## Sc2RuSi2 [No. 12]
DFT (r2SCAN) results
lattice vibrational entropy at 50 K: 5.5 J/(mol K)
lattice vibrational entropy at 100 K: 29.5 J/(mol K)
lattice vibrational entropy at 200 K: 83.0 J/(mol K)
lattice vibrational entropy at 298 K: 124.5 J/(mol K)
lattice vibrational entropy at 600 K: 206.5 J/(mol K)
lattice vibrational entropy at 1000 K: 268.5 J/(mol K)

## Ba3Sc2H2O5 [I4/mmm]
DFT (r2SCAN) results
lattice vibrational entropy at 50 K: 26 J/(mol K)
lattice vibrational entropy at 100 K: 82 J/(mol K)
lattice vibrational entropy at 200 K: 186 J/(mol K)
lattice vibrational entropy at 298 K: 271 J/(mol K)
lattice vibrational entropy at 600 K: 452 J/(mol K)
lattice vibrational entropy at 1000 K: 599 J/(mol K)

## Co3MnSe4 [No. 215]
DFT (r2SCAN) results
lattice vibrational entropy at 50 K: 32.8 J/(mol K)
lattice vibrational entropy at 100 K: 96.8 J/(mol K)
lattice vibrational entropy at 200 K: 203.2 J/(mol K)
lattice vibrational entropy at 298 K: 276.0 J/(mol K)
lattice vibrational entropy at 600 K: 411.2 J/(mol K)
lattice vibrational entropy at 1000 K: 512.0 J/(mol K)

## Ga2AlN3 [No. 44]
DFT (r2SCAN) results
lattice vibrational entropy at 50 K: 2.4 J/(mol K)
lattice vibrational entropy at 100 K: 15.0 J/(mol K)
lattice vibrational entropy at 200 K: 49.2 J/(mol K)
lattice vibrational entropy at 298 K: 83.4 J/(mol K)
lattice vibrational entropy at 600 K: 166.2 J/(mol K)
lattice vibrational entropy at 1000 K: 237.6 J/(mol K)

## CsTl2CdCl5 [No. 140]
r2SCAN+rVV10 results
lattice vibrational entropy at 50 K: 111.6 J/(mol K)
lattice vibrational entropy at 100 K: 223.2 J/(mol K)
lattice vibrational entropy at 200 K: 360.9 J/(mol K)
lattice vibrational entropy at 298 K: 446.4 J/(mol K)
lattice vibrational entropy at 600 K: 601.2 J/(mol K)
lattice vibrational entropy at 1000 K: 715.5 J/(mol K)

## Mn2VSe6 [No. 12]
r2SCAN+rVV10 results
lattice vibrational entropy at 50 K: 33.3 J/(mol K)
lattice vibrational entropy at 100 K: 106.2 J/(mol K)
lattice vibrational entropy at 200 K: 227.7 J/(mol K)
lattice vibrational entropy at 298 K: 310.5 J/(mol K)
lattice vibrational entropy at 600 K: 462.6 J/(mol K)
lattice vibrational entropy at 1000 K: 576.0 J/(mol K)

## Ba2CuTeO6 [No. 139]
DFT (r2SCAN) results
lattice vibrational entropy at 50 K: 19 J/(mol K)
lattice vibrational entropy at 100 K: 70 J/(mol K)
lattice vibrational entropy at 200 K: 167 J/(mol K)
lattice vibrational entropy at 298 K: 242 J/(mol K)
lattice vibrational entropy at 600 K: 398 J/(mol K)
lattice vibrational entropy at 1000 K: 521 J/(mol K)

## Mg2(SeO3)F2 [Pnma]
DFT (r2SCAN) results
lattice vibrational entropy at 50 K: 5.6 J/(mol K)
lattice vibrational entropy at 100 K: 29.6 J/(mol K)
lattice vibrational entropy at 200 K: 91.2 J/(mol K)
lattice vibrational entropy at 298 K: 145.6 J/(mol K)
lattice vibrational entropy at 600 K: 265.6 J/(mol K)
lattice vibrational entropy at 1000 K: 362.4 J/(mol K)

## LaHfSbO6 [No. 149]
DFT (r2SCAN) results
lattice vibrational entropy at 50 K: 17.1 J/(mol K)
lattice vibrational entropy at 100 K: 54.0 J/(mol K)
lattice vibrational entropy at 200 K: 126.9 J/(mol K)
lattice vibrational entropy at 298 K: 189.0 J/(mol K)
lattice vibrational entropy at 600 K: 324.0 J/(mol K)
lattice vibrational entropy at 1000 K: 433.8 J/(mol K)

## YbBi2O4Cl [P4/mmm]
DFT (r2SCAN) results
lattice vibrational entropy at 50 K: 24.0 J/(mol K)
lattice vibrational entropy at 100 K: 72.0 J/(mol K)
lattice vibrational entropy at 200 K: 155.2 J/(mol K)
lattice vibrational entropy at 298 K: 218.4 J/(mol K)
lattice vibrational entropy at 600 K: 345.6 J/(mol K)
lattice vibrational entropy at 1000 K: 444.8 J/(mol K)

## SrCu2F8 [No. 82]
DFT (r2SCAN) results
lattice vibrational entropy at 50 K: 37 J/(mol K)
lattice vibrational entropy at 100 K: 101 J/(mol K)
lattice vibrational entropy at 200 K: 210 J/(mol K)
lattice vibrational entropy at 298 K: 294 J/(mol K)
lattice vibrational entropy at 600 K: 465 J/(mol K)
lattice vibrational entropy at 1000 K: 600 J/(mol K)

## MnZrO3 [No. 161]
r2SCAN+U results
lattice vibrational entropy at 50 K: 5.0 J/(mol K)
lattice vibrational entropy at 100 K: 23.0 J/(mol K)
lattice vibrational entropy at 200 K: 65.5 J/(mol K)
lattice vibrational entropy at 298 K: 102.0 J/(mol K)
lattice vibrational entropy at 600 K: 179.0 J/(mol K)
lattice vibrational entropy at 1000 K: 240.0 J/(mol K)

## BaZnSnF6 [No. 143]
DFT (r2SCAN) results
lattice vibrational entropy at 50 K: 36.0 J/(mol K)
lattice vibrational entropy at 100 K: 99.0 J/(mol K)
lattice vibrational entropy at 200 K: 207.0 J/(mol K)
lattice vibrational entropy at 298 K: 284.4 J/(mol K)
lattice vibrational entropy at 600 K: 432.9 J/(mol K)
lattice vibrational entropy at 1000 K: 546.3 J/(mol K)

## VB2O4 [C2/c]
r2SCAN+U results
lattice vibrational entropy at 50 K: 0.7 J/(mol K)
lattice vibrational entropy at 100 K: 7.7 J/(mol K)
lattice vibrational entropy at 200 K: 33.6 J/(mol K)
lattice vibrational entropy at 298 K: 64.4 J/(mol K)
lattice vibrational entropy at 600 K: 147.7 J/(mol K)
lattice vibrational entropy at 1000 K: 226.1 J/(mol K)

## RbK3Au2As2 [No. 6]
r2SCAN+rVV10 results
lattice vibrational entropy at 50 K: 76.8 J/(mol K)
lattice vibrational entropy at 100 K: 173.6 J/(mol K)
lattice vibrational entropy at 200 K: 296.8 J/(mol K)
lattice vibrational entropy at 298 K: 373.6 J/(mol K)
lattice vibrational entropy at 600 K: 511.2 J/(mol K)
lattice vibrational entropy at 1000 K: 612.8 J/(mol K)

## FePdOTe [P4/nmm]
DFT (r2SCAN) results
lattice vibrational entropy at 50 K: 19.2 J/(mol K)
lattice vibrational entropy at 100 K: 51.2 J/(mol K)
lattice vibrational entropy at 200 K: 101.2 J/(mol K)
lattice vibrational entropy at 298 K: 136.0 J/(mol K)
lattice vibrational entropy at 600 K: 202.0 J/(mol K)
lattice vibrational entropy at 1000 K: 252.4 J/(mol K)